When K3TlTe4 in #71 is calculated with r2SCAN+rVV10, the nearest neighbours (Te–Te) is 2.79 Å, the nearest neighbours (Tl–Te) is 3.20 Å and the nearest neighbours (K–Te) is 3.57 Å.
When Sc4RuIn3 in #123 is calculated with r2SCAN, the nearest neighbours (Sc–Ru) is 2.77 Å and the nearest neighbours (Sc–In) is 3.09 Å.
We ran r2SCAN on Li3CePu2Se6 in #12 and found that its nearest neighbours (Li–Se) is 2.85 Å, its nearest neighbours (Pu–Se) is 2.92 Å and its nearest neighbours (Ce–Se) is 2.96 Å.
We ran r2SCAN on CaIrO4 in #4 and found that its nearest neighbours (Ir–O) is 1.85 Å and its nearest neighbours (Ca–O) is 2.25 Å.
We ran r2SCAN+rVV10 on Sr2SiSe2S2 in #11 and found that its nearest neighbours (Si–S) is 2.12 Å, its nearest neighbours (Si–Se) is 2.26 Å and its nearest neighbours (Sr–S) is 3.03 Å.
When Rb5KBi2 in #187 is calculated with r2SCAN+rVV10, the nearest neighbours (K–Bi) is 3.65 Å, the nearest neighbours (Rb–Bi) is 3.65 Å and the nearest neighbours (Rb–Rb) is 3.78 Å.
We ran r2SCAN+rVV10 on Ag2AtF·H2O in #4 and found that its nearest neighbours (O–H) is 0.99 Å, its nearest neighbours (H–F) is 1.55 Å, its nearest neighbours (Ag–O) is 2.31 Å, its nearest neighbours (Ag–F) is 2.33 Å and its nearest neighbours (Ag–At) is 2.85 Å.
When Na2TlCl5 in Cmcm is calculated with r2SCAN+rVV10, the nearest neighbours (Tl–Cl) is 2.51 Å and the nearest neighbours (Na–Cl) is 2.72 Å.
When NaCuF3 in P21/c is calculated with r2SCAN, the nearest neighbours (Cu–F) is 1.86 Å and the nearest neighbours (Na–F) is 2.26 Å.
When Sr3Pd7Au2 in R-3m is calculated with r2SCAN, the nearest neighbours (Pd–Pd) is 2.75 Å, the nearest neighbours (Pd–Au) is 2.76 Å, the nearest neighbours (Sr–Pd) is 3.15 Å and the nearest neighbours (Sr–Au) is 3.20 Å.
We ran r2SCAN on VPd14Al in #123 and found that its nearest neighbours (Pd–Pd) is 2.70 Å, its nearest neighbours (V–Pd) is 2.70 Å and its nearest neighbours (Pd–Al) is 2.71 Å.
We ran r2SCAN on Ti4Ta2Nb2Mo in #2 and found that its nearest neighbours (Ti–Mo) is 2.63 Å, its nearest neighbours (Ta–Mo) is 2.72 Å and its nearest neighbours (Ta–Nb) is 2.78 Å.
When KTh2Se6 in #71 is calculated with r2SCAN+rVV10, the nearest neighbours (Se–Se) is 2.73 Å, the nearest neighbours (Th–Se) is 2.97 Å and the nearest neighbours (K–Se) is 3.36 Å.
When Sc3SnN2 in #194 is calculated with r2SCAN, the nearest neighbours (Sc–N) is 2.19 Å and the nearest neighbours (Sc–Sn) is 3.08 Å.
When CoFeS4 in #14 is calculated with r2SCAN, the nearest neighbours (S–S) is 2.10 Å, the nearest neighbours (Fe–S) is 2.26 Å and the nearest neighbours (Co–S) is 2.31 Å.
We ran r2SCAN+rVV10 on C10H13NO5 in #2 and found that its nearest neighbours (H–O) is 0.98 Å, its nearest neighbours (H–N) is 1.04 Å, its nearest neighbours (C–H) is 1.08 Å, its nearest neighbours (C–O) is 1.22 Å and its nearest neighbours (C–C) is 1.38 Å.